Calculated properties

Na3RbAg2Bi2 (space group Pm) by DFT-HSE06 -> mean distance from the Na site to its 15 nearest neighbours 3.789 Å